Calculated properties

C$_{14}$H$_{12}$Cl$_3$N$_5$Os [C2/c, no. 15] was studied in r2SCAN+rVV10, where its theoretical energy band gap equals 1.97 eV.

Within r2SCAN+rVV10, the Pm-3m TiIr$_3$(110)/Pnma CaZrO$_3$(010) interface, fit 2 (remark: this method failed a lab check: work of separation) is found to have a work of separation of 2.13 J m⁻².

xenotime-type DyAsO$_4$ was studied in DFT (r2SCAN), where its α$_e$ equals 1.98, its conduction-band polaron binding energy equals 124 meV, its polaron effective mass m*$_p$ (electron) equals 0.67 m_0 and its effective LO phonon energy ħω_LO equals 61 meV.

LaCrOS2 [Pnma] was studied in DFT (r2SCAN), where its minimum chromium–oxygen bond distance d$_{min}$ equals 1.94 Å, its minimum lanthanum–oxygen bond distance d$_{min}$ equals 2.33 Å and its minimum chromium–sulfur bond distance d$_{min}$ equals 2.40 Å.